r²SCAN predicts that Zr8Pd3In (space group P4/mmm) has a shear modulus of 43 GPa and a Young's modulus of 115 GPa. r²SCAN gives LaNi2Cu2 (space group I4/mmm) an absorption of a small sphere in water (400 to 700 nm) of 13 μm²/μm³ and an absorption of a small sphere in water (700 to 1350 nm) of 5.3 μm²/μm³.